Computed values

- V8InC4 in C2/m: phonons alone in r²SCAN, at 300 K electron λ_mfp (300 K, r2SCAN) 2.3 nm
- anti-CdI2-type dititanium monoxide in P-3m1: phonons alone in r²SCAN, at 300 K electron λ_mfp (300 K, r2SCAN) 8.4 nm
- cubic intermetallic MgHfIr2 in Fm-3m: phonons alone in r²SCAN, at 300 K electron λ_mfp (300 K, r2SCAN) 121.9 nm